Q: What does r2SCAN meta-GGA give for CsCl-type TaW?
A: The unit cell volume (2 atoms) is 33.71 Å³ and the volume per atom is 16.85 Å³.

Task: estimate the r2SCAN meta-GGA result for BeCd3S4 (space group I-42m).
Answer: cell volume 352.8 Å³, number of atoms in the cell 16 and volume per atom 22.05 Å³

Q: What does CHGNet 0.3.0 (machine-learned potential) give for HfTiO4 (space group P4/mmm)?
A: The conventional cell volume (6 atoms) is 61.09 Å³.

Task: estimate the r2SCAN meta-GGA result for SrZrAsN (space group P4/nmm).
Answer: unit-cell volume (Z = 2) 180.6 Å³ and volume per atom 22.57 Å³

Q: What does r2SCAN meta-GGA give for Sc2MgRh4Al (space group P4/mmm)?
A: The unit cell volume is 121.5 Å³ and the number of formula units Z is 1.

Task: estimate the HSE06 hybrid DFT result for LaScO3 (space group R-3c).
Answer: unit cell volume (hexagonal axes, Z = 6) 398.4 Å³

Task: estimate the r2SCAN meta-GGA result for Mo3Se2S2 (space group C2/m).
Answer: unit-cell volume (Z = 2) 247.3 Å³

Task: estimate the HSE06 hybrid DFT result for Cd2ZnTe2Se (space group Imm2).
Answer: conventional cell volume (12 atoms) 371.0 Å³ and volume per atom 30.92 Å³

Q: What does DFT (PBEsol) give for D019 Ti3Sn (space group P63/mmc)?
A: The conventional cell volume (8 atoms) is 138.5 Å³.

Task: estimate the r2SCAN meta-GGA result for ErTmAu2 (space group P21/m).
Answer: conventional cell volume (Z = 2) 181.8 Å³ and volume per atom 22.72 Å³

Q: What does DFT (PBE) give for Cs2LiGdI6 (space group P63mc)?
A: The unit cell volume (Z = 2) is 909.4 Å³.

Q: What does PET-OMAD-S (machine-learned potential) give for V3NbRu2 (space group P4/mmm)?
A: The unit cell volume (6 atoms) is 82.46 Å³ and the volume per atom is 13.74 Å³.